Q: What does hybrid DFT (HSE06) give for C₄H₁₆Mn₂N₂O₁₄P₂ (space group P2₁/c)?
A: The theoretical minimum direct band gap is 3.76 eV.

Task: estimate the GW (G0W0@r²SCAN) result for HgP2 (space group Pna21).
Answer: theoretical minimum direct band gap 1.95 eV, QP renormalization factor Z_VBM 0.77, quasi-particle pole strength at the conduction band bottom 0.78, theoretical energy gap including spin-orbit interaction 1.83 eV and theoretical minimum direct band gap with spin-orbit coupling 1.96 eV

Task: estimate the hybrid DFT (HSE06) result for PbAgBrCl₂ (space group P2₁/m).
Answer: theoretical minimum direct band gap 3.31 eV, theoretical energy gap including spin-orbit interaction 3.08 eV and theoretical minimum direct band gap with spin-orbit coupling 3.08 eV

Task: estimate the hybrid DFT (HSE06) result for MgCeLi₂Se₄ (space group P2/m).
Answer: theoretical minimum direct band gap 1.69 eV, theoretical energy gap including spin-orbit interaction 1.56 eV and theoretical minimum direct band gap with spin-orbit coupling 1.56 eV

Task: estimate the hybrid DFT (HSE06) result for YCsSe₄ (space group P4/nbm).
Answer: theoretical minimum direct band gap 1.95 eV and theoretical energy gap including spin-orbit interaction 1.25 eV

Q: What does hybrid DFT (HSE06) give for SnPuBr₆ (space group C2/m)?
A: The theoretical minimum direct band gap is 0.61 eV.

Task: estimate the hybrid DFT (HSE06) result for K₃MoOS₄H (space group Pmn2₁).
Answer: theoretical minimum direct band gap 2.79 eV and theoretical energy gap including spin-orbit interaction 2.79 eV

Q: What does r²SCAN+U give for Mo₂GdLiO₈ (space group P2/c)?
A: The theoretical minimum direct band gap is 3.47 eV.

Task: estimate the r²SCAN+rVV10 result for OsO4 (space group I-42m).
Answer: theoretical minimum direct band gap 3.75 eV and theoretical energy gap including spin-orbit interaction 3.50 eV

Q: What does r²SCAN+rVV10 give for PaCsP₂ (space group R3̄m)?
A: The theoretical minimum direct band gap is 1.49 eV.

Q: What does hybrid DFT (HSE06) give for C₁₀H₈F₂O₂ (space group P1̄)?
A: The theoretical minimum direct band gap is 6.14 eV and the theoretical energy gap including spin-orbit interaction is 6.12 eV.

Task: estimate the DFT (r2SCAN) result for augelite Al₂PO₇H₃.
Answer: theoretical minimum direct band gap 6.19 eV

Task: estimate the DFT (r2SCAN) result for HfNp₂Na₂S₆ (space group C2/m).
Answer: theoretical minimum direct band gap 0.80 eV

Q: What does hybrid DFT (HSE06) give for GdSO₅H (space group P2₁/c)?
A: The theoretical minimum direct band gap is 7.68 eV.

Q: What does hybrid DFT (HSE06) give for Ca₄AsSe₂Cl (space group I4/mmm)?
A: The theoretical minimum direct band gap is 2.22 eV and the theoretical energy gap including spin-orbit interaction is 2.16 eV.